First-principles data

Crystal	Space group	Functional	Result	experiment
Sc4ZrCu5	P4/mmm, #123	DFT-r2SCAN	energy above hull (E_hull) 13 meV/atom; cohesion energy 4.36 eV/atom; DOS at the Fermi level 0.64 per eV per atom; Sommerfeld constant without mass enhancement 15.2 mJ/(mol K²); mass density 5.75 g/cm^3	-
monoclinic CoSb2	-	DFT-r2SCAN	energy above hull (E_hull) 36 meV/atom; cohesion energy 3.36 eV/atom; DOS at the Fermi level 0.11 per eV per atom; Sommerfeld constant without mass enhancement 0.78 mJ/(mol K²); mass density 8.34 g/cm^3; formation energy E_f calculated with spin–orbit coupling (SOC) -0.088 eV/atom	density 8.34 g/cm³ (300 K), formation enthalpy -54 kJ/mol, or -0.187 eV/atom (298 K)
ordered HgTe0.5S0.5	R3m, #160	r²SCAN+rVV10	energy above hull (E_hull) 65 meV/atom; cohesion energy 1.90 eV/atom; DOS at the Fermi level 0.04 per eV per atom; Sommerfeld constant without mass enhancement 0.20 mJ/(mol K²); mass density 7.75 g/cm^3; formation energy E_f calculated with spin–orbit coupling (SOC) -0.151 eV/atom	-
Ca4LaAg5	P4/mmm, #123	DFT-r2SCAN	energy above hull (E_hull) 30 meV/atom; cohesion energy 2.94 eV/atom; DOS at the Fermi level 0.80 per eV per atom; Sommerfeld constant without mass enhancement 18.9 mJ/(mol K²); mass density 5.45 g/cm^3	-
CoGa2	I4/mmm	DFT-r2SCAN	energy above hull (E_hull) 67 meV/atom; cohesion energy 3.61 eV/atom; DOS at the Fermi level 0.39 per eV per atom; Sommerfeld constant without mass enhancement 2.76 mJ/(mol K²); mass density 7.44 g/cm^3	-
Sc3I7Br	P3m1	r²SCAN+rVV10	energy above hull (E_hull) 15 meV/atom; cohesion energy 3.66 eV/atom; DOS at the Fermi level 0.38 per eV per atom; Sommerfeld constant without mass enhancement 9.9 mJ/(mol K²); mass density 4.71 g/cm^3; formation energy E_f calculated with spin–orbit coupling (SOC) -1.435 eV/atom	-
BaAg2Sb2	P4/nmm, #129	r²SCAN+rVV10	energy above hull (E_hull) 6 meV/atom; cohesion energy 3.41 eV/atom; DOS at the Fermi level 0.33 per eV per atom; Sommerfeld constant without mass enhancement 3.85 mJ/(mol K²); mass density 7.40 g/cm^3; formation energy E_f calculated with spin–orbit coupling (SOC) -0.578 eV/atom	-
Sr4PdBi8	Pmm2, #25	r²SCAN+rVV10	energy above hull (E_hull) 26 meV/atom; cohesion energy 3.19 eV/atom; DOS at the Fermi level 0.35 per eV per atom; Sommerfeld constant without mass enhancement 10.7 mJ/(mol K²); mass density 8.51 g/cm^3; formation energy E_f calculated with spin–orbit coupling (SOC) -0.685 eV/atom	-
Y4SnS2	Cmcm	r²SCAN+rVV10	energy above hull (E_hull) 27 meV/atom; cohesion energy 5.49 eV/atom; DOS at the Fermi level 0.71 per eV per atom; Sommerfeld constant without mass enhancement 11.76 mJ/(mol K²); mass density 5.15 g/cm^3; formation energy E_f calculated with spin–orbit coupling (SOC) -1.639 eV/atom	-
Ni2Pt3Zn4	C2/m, #12	DFT-r2SCAN	energy above hull (E_hull) 88 meV/atom; cohesion energy 3.98 eV/atom; DOS at the Fermi level 0.42 per eV per atom; Sommerfeld constant without mass enhancement 8.82 mJ/(mol K²); mass density 13.32 g/cm^3; formation energy E_f calculated with spin–orbit coupling (SOC) -0.379 eV/atom	-
Sr3Ag2Sb4	C2/m, #12	r²SCAN+rVV10	energy above hull (E_hull) 94 meV/atom; cohesion energy 3.35 eV/atom; DOS at the Fermi level 0.06 per eV per atom; Sommerfeld constant without mass enhancement 1.26 mJ/(mol K²); mass density 6.13 g/cm^3; formation energy E_f calculated with spin–orbit coupling (SOC) -0.760 eV/atom	-
Pd6Ge2P	P-62m, #189	DFT-r2SCAN	energy above hull (E_hull) 0.0 meV/atom; cohesion energy 4.49 eV/atom; DOS at the Fermi level 0.17 per eV per atom; Sommerfeld constant without mass enhancement 3.60 mJ/(mol K²); mass density 10.24 g/cm^3	-
La2Zn3Si	Fmmm, #69	DFT-r2SCAN	energy above hull (E_hull) 26 meV/atom; cohesion energy 3.36 eV/atom; DOS at the Fermi level 0.62 per eV per atom; Sommerfeld constant without mass enhancement 8.70 mJ/(mol K²); mass density 6.11 g/cm^3	-
Al	I4/mmm	DFT-r2SCAN	energy above hull (E_hull) 94 meV/atom; cohesion energy 3.50 eV/atom; DOS at the Fermi level 0.40 per eV per atom; Sommerfeld constant without mass enhancement 0.94 mJ/(mol K²); mass density 2.74 g/cm^3	Al (face-centered cubic, Fm-3m): Sommerfeld coefficient 1.35 mJ/(mol K²); Al (fcc, Fm-3m): cohesive energy 3.39 eV per atom; Al (phase not stated): density 2.7 g/cm³ (293 K, cubic)
YPd3Ge2	C2/m	DFT-r2SCAN	energy above hull (E_hull) 0.0 meV/atom; cohesion energy 4.84 eV/atom; DOS at the Fermi level 0.45 per eV per atom; Sommerfeld constant without mass enhancement 6.42 mJ/(mol K²); mass density 8.74 g/cm^3	-
La2V3Ge4	P21/c	DFT-r2SCAN	energy above hull (E_hull) 104 meV/atom; cohesion energy 4.71 eV/atom; DOS at the Fermi level 0.55 per eV per atom; Sommerfeld constant without mass enhancement 11.70 mJ/(mol K²); mass density 6.76 g/cm^3	-
LaNiCu2	P-1	DFT-r2SCAN	energy above hull (E_hull) 21 meV/atom; cohesion energy 4.28 eV/atom; DOS at the Fermi level 0.52 per eV per atom; Sommerfeld constant without mass enhancement 4.88 mJ/(mol K²); mass density 7.91 g/cm^3	-
Pd2AuBi	P4/mmm, #123	DFT-r2SCAN	energy above hull (E_hull) 105 meV/atom; cohesion energy 3.59 eV/atom; DOS at the Fermi level 0.62 per eV per atom; Sommerfeld constant without mass enhancement 5.84 mJ/(mol K²); mass density 13.99 g/cm^3; formation energy E_f calculated with spin–orbit coupling (SOC) -0.062 eV/atom	-
NiPSe	Pmn2_1, #31	DFT-r2SCAN	energy above hull (E_hull) 54 meV/atom; cohesion energy 3.85 eV/atom; DOS at the Fermi level 0.60 per eV per atom; Sommerfeld constant without mass enhancement 4.26 mJ/(mol K²); mass density 5.89 g/cm^3	-
Ag2Ga5Al4	C2/m, #12	DFT-r2SCAN	energy above hull (E_hull) 130 meV/atom; cohesion energy 3.00 eV/atom; DOS at the Fermi level 0.33 per eV per atom; Sommerfeld constant without mass enhancement 8.5 mJ/(mol K²); mass density 5.79 g/cm^3	-
SrCaRh2Si2	P4mm, #99	DFT-r2SCAN	energy above hull (E_hull) 19 meV/atom; cohesion energy 4.87 eV/atom; DOS at the Fermi level 0.45 per eV per atom; Sommerfeld constant without mass enhancement 6.36 mJ/(mol K²); mass density 4.84 g/cm^3	-
Ca8NiZn2	C2/m, #12	DFT-r2SCAN	energy above hull (E_hull) 63 meV/atom; cohesion energy 2.26 eV/atom; DOS at the Fermi level 0.74 per eV per atom; Sommerfeld constant without mass enhancement 19.0 mJ/(mol K²); mass density 2.30 g/cm^3	-
Ag5Au6Ga	Cmmm, #65	DFT-r2SCAN	energy above hull (E_hull) 27 meV/atom; cohesion energy 3.22 eV/atom; DOS at the Fermi level 0.30 per eV per atom; Sommerfeld constant without mass enhancement 8.4 mJ/(mol K²); mass density 14.36 g/cm^3; formation energy E_f calculated with spin–orbit coupling (SOC) -0.073 eV/atom	-
Ca4GeAs	P4/mmm, #123	DFT-r2SCAN	energy above hull (E_hull) 21 meV/atom; cohesion energy 3.44 eV/atom; DOS at the Fermi level 0.43 per eV per atom; Sommerfeld constant without mass enhancement 6.06 mJ/(mol K²); mass density 2.90 g/cm^3	-
Sr2Pt3InAl4	P-4m2	DFT-r2SCAN	energy above hull (E_hull) 93 meV/atom; cohesion energy 4.61 eV/atom; DOS at the Fermi level 0.52 per eV per atom; Sommerfeld constant without mass enhancement 12.2 mJ/(mol K²); mass density 7.91 g/cm^3; formation energy E_f calculated with spin–orbit coupling (SOC) -0.857 eV/atom	-
CoPt9Cu2	P4/mmm, #123	DFT-r2SCAN	energy above hull (E_hull) 1 meV/atom; cohesion energy 5.44 eV/atom; DOS at the Fermi level 0.79 per eV per atom; Sommerfeld constant without mass enhancement 22.3 mJ/(mol K²); mass density 18.6 g/cm^3; formation energy E_f calculated with spin–orbit coupling (SOC) -0.124 eV/atom	-
Hf3Nb3Ru10B4	Amm2, #38	DFT-r2SCAN	energy above hull (E_hull) 0.0 meV/atom; cohesion energy 6.98 eV/atom; DOS at the Fermi level 0.22 per eV per atom; Sommerfeld constant without mass enhancement 10.6 mJ/(mol K²); mass density 11.43 g/cm^3; formation energy E_f calculated with spin–orbit coupling (SOC) -0.671 eV/atom	-
La6YAl2	C2/m, #12	DFT-r2SCAN	energy above hull (E_hull) 46 meV/atom; cohesion energy 4.06 eV/atom; DOS at the Fermi level 0.86 per eV per atom; Sommerfeld constant without mass enhancement 18.36 mJ/(mol K²); mass density 5.46 g/cm^3	-
TiGeTe3	Pnma	r²SCAN+rVV10	energy above hull (E_hull) 45 meV/atom; cohesion energy 3.78 eV/atom; DOS at the Fermi level 0.08 per eV per atom; Sommerfeld constant without mass enhancement 0.95 mJ/(mol K²); mass density 5.73 g/cm^3; formation energy E_f calculated with spin–orbit coupling (SOC) -0.477 eV/atom	-
Ca2PtZn5	Cmcm	DFT-r2SCAN	energy above hull (E_hull) 61 meV/atom; cohesion energy 2.58 eV/atom; DOS at the Fermi level 0.43 per eV per atom; Sommerfeld constant without mass enhancement 8.16 mJ/(mol K²); mass density 6.53 g/cm^3; formation energy E_f calculated with spin–orbit coupling (SOC) -0.422 eV/atom	-
Mg4ZnGa	R-3m	DFT-r2SCAN	energy above hull (E_hull) 99 meV/atom; cohesion energy 1.88 eV/atom; DOS at the Fermi level 0.43 per eV per atom; Sommerfeld constant without mass enhancement 6.12 mJ/(mol K²); mass density 2.90 g/cm^3	-
MnV3Se8	P6_3mc, #186	DFT-r2SCAN	energy above hull (E_hull) 57 meV/atom; cohesion energy 3.87 eV/atom; DOS at the Fermi level 0.24 per eV per atom; Sommerfeld constant without mass enhancement 6.8 mJ/(mol K²); mass density 5.43 g/cm^3	-